Calculated properties

## tetragonal BaMgZn2Al (I4mm)
r2SCAN results
cell volume (10 atoms): 246.4 Å³

## tetragonal Zr4BN (P4_122)
r2SCAN results
cell volume: 422.4 Å³
number of formula units Z: 4

## trigonal Li2LaScCd2Sb2As2 (P-3m1)
PBEsol results
cell volume (Z = 1): 238.7 Å³
volume per atom: 23.87 Å³

## orthorhombic GeS2 (Fdd2)
PET-MAD (a learned potential that was trained on r2SCAN), at its own relaxed structure and not DFT's results
cell volume: 1932 Å³
number of formula units Z: 24

## monoclinic Cs2Cd2O3 (C2/m)
r2SCAN+rVV10 results
cell volume (Z = 2): 292.3 Å³

## Cs3PdSn3Bi (P21/m)
PBE results
cell volume: 711.5 Å³
number of formula units Z: 2
volume per atom: 44.47 Å³

## orthorhombic HfWSi4 (Amm2)
MACE-MPA-0 (machine-learned potential) results
cell volume (12 atoms): 180.6 Å³
volume per atom: 15.05 Å³

## alpha-KrF2 (I4/mmm)
HSE06+D3 results
cell volume: 120.0 Å³
number of atoms in the cell: 6

## monoclinic Ca2MnSbO6 (P2_1/m)
r2SCAN+U results
cell volume: 235.6 Å³
number of formula units Z: 2

## orthorhombic ordered CdSe0.8Te0.2 (F222)
PBE results
cell volume: 1241 Å³
number of atoms in the cell: 40

## tetragonal Ti11GeSi4 (I422)
r2SCAN results
cell volume: 1507 Å³
number of formula units Z: 6

## rhombohedral CaMgS2O8 (R-3)
LDA results
cell volume (hexagonal axes): 373.3 Å³
number of atoms in the cell: 36
volume per atom: 10.37 Å³

## orthorhombic Fe3Cu (Cmcm)
EAM (force field) results
cell volume (16 atoms): 192.4 Å³

## rhombohedral GaAlNAs (R3m)
PBEsol results
cell volume (hexagonal axes): 198.1 Å³
number of atoms in the cell: 12
volume per atom: 16.51 Å³

## monoclinic Ir7NiSn4 (C2/m)
SevenNet-l3i5 (machine-learned potential) results
cell volume (24 atoms): 391.3 Å³

## HfTiO4 (P21/m)
SevenNet-l3i5 (machine-learned potential) results
cell volume (12 atoms): 132.1 Å³

## rock-salt titanium carbide
LDA results
cell volume: 77.14 Å³
number of atoms in the cell: 8

## TiV4W3 (P-4m2)
LDA results
cell volume: 111.6 Å³
number of formula units Z: 1
volume per atom: 13.95 Å³

## orthorhombic VMnAlB2 (Amm2)
r2SCAN results
cell volume (10 atoms): 99.50 Å³
volume per atom: 9.950 Å³

## Ge2Sn4Se5Te (P3m1)
PBEsol results
cell volume (Z = 1): 304.4 Å³

## PtZr2Se3Te2S (Cm)
rev-vdW-DF2 results
cell volume: 469.1 Å³
number of atoms in the cell: 18

## trigonal GeSi3 (P3m1)
revTPSS results
cell volume: 83.08 Å³
number of formula units Z: 1
volume per atom: 20.77 Å³

## hexagonal Ta2SiC (P6_3/mmc)
r2SCAN results
cell volume: 109.8 Å³
number of atoms in the cell: 8
volume per atom: 13.72 Å³

## orthorhombic Ga7InN8 (Cmmm)
r2SCAN results
cell volume: 315.8 Å³
number of formula units Z: 2
volume per atom: 9.868 Å³

## rhombohedral Ba2CaUO6 (R-3)
r2SCAN results
cell volume (hexagonal axes): 491.1 Å³
number of formula units Z: 3

## tetragonal Ti2Au (I4/mmm)
vdW-DF-cx results
cell volume: 99.84 Å³
number of atoms in the cell: 6
volume per atom: 16.64 Å³

## rhombohedral WO3 (tungsten trioxide) (R-3c)
r2SCAN results
cell volume (hexagonal axes, 24 atoms): 315.4 Å³

## rhombohedral NaLi2P (R3m)
r2SCAN results
cell volume (hexagonal axes): 230.8 Å³
number of formula units Z: 3

## tetragonal CGe2Pb5 (I-42m)
PBEsol results
cell volume (Z = 2): 475.3 Å³

## tetragonal LuTaO4 (lutetium tantalate) (P-4m2)
SevenNet-l3i5 (machine-learned potential) results
cell volume (Z = 1): 66.96 Å³

## monoclinic Co2PdFe2 (C2/m)
EAM (force field) results
cell volume (Z = 2): 119.3 Å³
volume per atom: 11.93 Å³

## monoclinic MgTi2O2(PO4)2 (P2_1/c)
r2SCAN+U results
cell volume (30 atoms): 347.4 Å³